## tetragonal AgTlTe (P4/nmm)
PET-OMat-S (machine-learned potential) results
frequency of the lowest Γ-point optical mode (negative values denote imaginary frequencies): 12.02 cm-1

## cubic MgHfIrAl (F-43m)
PBEsol+D3(BJ)-ATM results
frequency of the lowest Γ-point optical mode (negative values denote imaginary frequencies): 148.8 cm-1
ε_∞ (isotropic average): 17.83
polarization-averaged long-wavelength refractive index: 4.223
n_e − n_o: 0.000

## CsCl-type PdAl, -1.2% biaxial strain in the (001) plane
SG4 results
remark: doubtful: the k-mesh, or the interpolation on it, may be too coarse
frequency of the lowest Γ-point optical mode (negative values denote imaginary frequencies): 243.5 cm-1

## rhombohedral GeSbTe3 (R3m)
LDA results
frequency of the lowest Γ-point optical mode (negative values denote imaginary frequencies): 54.91 cm-1

## rhombohedral RbYSTe (R3m)
PBEsol results
frequency of the lowest Γ-point optical mode (negative values denote imaginary frequencies): 69.51 cm-1
ε_∞ (isotropic average): 6.260
polarization-averaged long-wavelength refractive index: 2.502
n_e − n_o: -0.440

## hexagonal KLaBaF6 (P-6), on the lattice of KLaPbF6
r2SCAN results
frequency of the lowest Γ-point optical mode (negative values denote imaginary frequencies): 48.15 cm-1

## orthorhombic BaCaSnBi (Pmmm)
PET-OMAD-S (machine-learned potential) results
frequency of the lowest Γ-point optical mode (negative values denote imaginary frequencies): 51.75 cm-1

## Sr2AgAs (Fm-3m)
MACE-MPA-0 (machine-learned potential) results
frequency of the lowest Γ-point optical mode (negative values denote imaginary frequencies): 73.67 cm-1

## Sr3Cu2Mg2P4 (P-3m1)
r2SCAN results
frequency of the lowest Γ-point optical mode (negative values denote imaginary frequencies): 64.72 cm-1

## trigonal Sn2GeSSe5 (P3m1)
LDA results
frequency of the lowest Γ-point optical mode (negative values denote imaginary frequencies): 20.65 cm-1

## Cd4ZnTe5 (I-4m2)
r2SCAN results
frequency of the lowest Γ-point optical mode (negative values denote imaginary frequencies): 30.10 cm-1
κ_l,avg (300 K): 4.152 W/mK
lattice contribution to the thermal conductivity normal to the c axis at 300 K: 4.498 W/mK
mean phonon thermal conductivity κ_ph at 300 K, excluding phonon-isotope scattering: 4.211 W/mK

## wolframite indium orthoniobate, +4.5% shear strain between [100] and [010]
PBEsol results
frequency of the lowest Γ-point optical mode (negative values denote imaginary frequencies): 111.2 cm-1

## Sc2InAl3N6 (P-3m1), -0.8% biaxial strain in the (0001) plane
PBEsol results
frequency of the lowest Γ-point optical mode (negative values denote imaginary frequencies): 94.92 cm-1
κ_l,avg (300 K): 15.09 W/mK
lattice contribution to the thermal conductivity normal to the c axis at 300 K: 16.93 W/mK
c-axis lattice thermal conductivity at 300 K: 11.41 W/mK
mean phonon thermal conductivity κ_ph at 300 K, excluding phonon-isotope scattering: 15.10 W/mK

## orthorhombic IrNi5 (Cmmm)
PET-OMat-S (machine-learned potential) results
frequency of the lowest Γ-point optical mode (negative values denote imaginary frequencies): 144.2 cm-1

## monoclinic LaRuSnSi (P21/m)
MACE-MPA-0 (machine-learned potential) results
frequency of the lowest Γ-point optical mode (negative values denote imaginary frequencies): 38.22 cm-1

## Sc2SbSe (P-6m2)
PBEsol results
frequency of the lowest Γ-point optical mode (negative values denote imaginary frequencies): 134.1 cm-1
e-ph resistivity at 300 K (I ∥ ab): 26.90 micro-ohm cm
c-axis electron-phonon resistivity at 300 K: 32.27 micro-ohm cm
electron-phonon coupling constant λ: 0.226
electron mean free path (EMFP) at 300 K: 7.599 nm

## monoclinic Na2TiCrS4 (P2/m)
MACE-MPA-0 (machine-learned potential) results
frequency of the lowest Γ-point optical mode (negative values denote imaginary frequencies): 82.27 cm-1

## trigonal Sn2TiS3Se3 (P3m1)
HSE06+D3(BJ) results
frequency of the lowest Γ-point optical mode (negative values denote imaginary frequencies): 25.54 cm-1

## tetragonal potassium niobium oxide (P4mm)
MACE-MPA-0 (machine-learned potential) results
frequency of the lowest Γ-point optical mode (negative values denote imaginary frequencies): -96.30 cm-1

## orthorhombic InGa2P2Sb (Imm2), -2.25% uniaxial strain along [010], other dimensions held
r2SCAN results
frequency of the lowest Γ-point optical mode (negative values denote imaginary frequencies): 48.06 cm-1

## orthorhombic Ni2CuAl3 (Cmmm)
r2SCAN results
frequency of the lowest Γ-point optical mode (negative values denote imaginary frequencies): 86.75 cm-1

## orthorhombic Si3Se4 (Pbam), +1.6% uniaxial strain along [010]
r2SCAN results
frequency of the lowest Γ-point optical mode (negative values denote imaginary frequencies): 18.40 cm-1

## monoclinic K2HfF4BrCl (Cm), at 3 GPa
r2SCAN results
frequency of the lowest Γ-point optical mode (negative values denote imaginary frequencies): 37.59 cm-1
ε_∞ (isotropic average): 2.547
polarization-averaged long-wavelength refractive index: 1.596

## trigonal Fe2Ga2S5 (P-3m1), +2.4% uniaxial strain along [11-20], other dimensions held
rVV10 results
remark: not the ground state
frequency of the lowest Γ-point optical mode (negative values denote imaginary frequencies): 30.89 cm-1

## tetragonal Mg2CdZn2S5 (I-4m2)
r2SCAN results
frequency of the lowest Γ-point optical mode (negative values denote imaginary frequencies): 48.56 cm-1
ε_∞ (isotropic average): 4.698
polarization-averaged long-wavelength refractive index: 2.167
n_e − n_o: -0.019

## tetragonal La3MnSb (P4mm)
optB88-vdW results
frequency of the lowest Γ-point optical mode (negative values denote imaginary frequencies): -94.94 cm-1

## rhombohedral PbBi2HfO6 (R3)
r2SCAN results
frequency of the lowest Γ-point optical mode (negative values denote imaginary frequencies): 68.31 cm-1

## tetragonal Cd2GeSiN4 (I-4)
PET-OMat-S (machine-learned potential) results
frequency of the lowest Γ-point optical mode (negative values denote imaginary frequencies): 115.3 cm-1

## tetragonal TaPd (P4/nmm), +0.8% uniaxial strain along [100]
r2SCAN results
frequency of the lowest Γ-point optical mode (negative values denote imaginary frequencies): 132.2 cm-1

## trigonal Al6N5P (P31m)
PET-OMAD-S (machine-learned potential) results
frequency of the lowest Γ-point optical mode (negative values denote imaginary frequencies): 198.5 cm-1
κ_l,avg (300 K): 67.95 W/mK
lattice contribution to the thermal conductivity normal to the c axis at 300 K: 65.55 W/mK
c-axis lattice thermal conductivity at 300 K: 72.74 W/mK
mean phonon thermal conductivity κ_ph at 300 K, excluding phonon-isotope scattering: 67.98 W/mK

## tetragonal Na3BiS4 (I-42m), on the lattice of Ag3BiS4
PBEsol results
frequency of the lowest Γ-point optical mode (negative values denote imaginary frequencies): -69.12 cm-1

## hexagonal thallium cobalt trichloride (P63/mmc), -2.4% biaxial strain in the (10-10) plane
PBEsol results
frequency of the lowest Γ-point optical mode (negative values denote imaginary frequencies): -148.7 cm-1